DFT results

[DFT (r2SCAN)] NiIr3Ge4 (Pm): interband ε2 (3 eV) = 15, interband ε2 (5 eV) = 12
[HSE06+SOC] Ga2O3 (Pbcn, no. 60), negative charge carriers (e⁻): Seebeck coefficient at 300 K (doping 1e+18 per cm³) = -315 μV/K, Seebeck coefficient at 300 K (doping 1e+19 per cm³) = -137 μV/K, Seebeck coefficient at 300 K (doping 1e+20 per cm³) = -36 μV/K
[TM] MgLu2S3 (P-3m1): theoretical band gap = 0.00 eV
[r²SCAN+rVV10] amorphous hafnium tantalum oxide (Hf0.56Ta0.44O2.22) (remark: a learned potential made the glass): harmonic heat capacity (100 K) = 0.121 J/(g K), harmonic heat capacity (150 K) = 0.177 J/(g K), harmonic heat capacity (200 K) = 0.221 J/(g K), harmonic heat capacity (250 K) = 0.254 J/(g K), harmonic heat capacity (300 K) = 0.279 J/(g K), harmonic heat capacity (400 K) = 0.311 J/(g K)
[r²SCAN+rVV10 with HSE06 band edges] GaSc3Te6 (Cmc21, no. 36), Sc_{Ga} center, at the allowed chemical potentials that minimize its formation energy: formation energy with Fermi level in mid gap = 0.96 eV
[DFT (r2SCAN)] Sc3PdN (Pm-3m): unscreened plasma energy of free electrons = 3.30 eV, lowest plasmon = 12.10 eV, sunlight absorbed by an opaque piece = 54 %, daylight through a 10 nm film = 36 %, mean interband ε2 from 800 to 2500 nm = 20
[DFT (r2SCAN)] Ba2N5PW (P21/m, no. 11): net magnetic moment = 0.00 μB per atom
[ωB97X] HfZrSi2C4 (P3m1), +4.5% biaxial strain in the (0001) plane: onset of strong absorption (10 per μm) = 6.404 eV, reflectance at 589 nm = 17.97 %, refractive index at 589 nm = 2.472, extinction coefficient at 589 nm = 0.000, refractive index at 193 nm = 3.892, extinction coefficient at 193 nm = 0.170
[r²SCAN+rVV10] AsBi4La8Te3 (R-3m, no. 166) (remark: metallic, and in good metals electrons carry most of the heat): bulk over shear modulus = 1.81, longitudinal sound speed = 3.73 km/s, transverse sound speed = 2.11 km/s, mean sound speed = 2.34 km/s, Debye temperature = 214 K, minimum lattice thermal conductivity = 0.42 W/(m K)
[DD-RSH-CAM] ordered Mg0.25Hg0.75S (P-43m, no. 215), V_{S} center: transition level above valence band (+2/0) = 1.44 eV, transition level below conduction band (+2/0) = 0.27 eV
[DFT (r2SCAN)] C3GaTa4 (P63/mmc, no. 194): plasma energy = 4.0 eV, root mean square Fermi speed = 0.52 ×10⁶ m/s, coupling weighted logarithmic mean phonon energy = 23 meV, coupling weighted root mean square phonon energy = 40 meV, lambda times mean square phonon energy = 740 meV², phonon energy below which half of lambda lies = 18 meV
[DFT (r2SCAN)] GeO8Y4 (Pnma, no. 62), T/K = 600: lattice thermal conductivity = 2.0 W/(m K), isotopically pure lattice thermal conductivity = 2.0 W/(m K), lattice thermal conductivity in 100 nm grains = 1.8 W/(m K), lattice thermal diffusivity = 0.69 mm²/s, isochoric heat capacity = 2.85 MJ/(m³ K), heat capacity weighted anharmonic linewidth percent of frequency = 4.5
[DFT (r2SCAN)] Na6O6Te (P21/c, no. 14): bulk modulus = 72 GPa
[vdW-DF3-opt2] PbSi3CGe3 (Pmm2): density of states within about 0.2 eV of the Fermi level = 0.027 states/eV per atom
[DFT (r2SCAN)] Ca5Sr7 (Cmmm, no. 65): bulk modulus = 14 GPa
[DFT (r2SCAN)] AuHf2Pt3Zr2 (I4mm, no. 107): volume = 19.0 Å³ per atom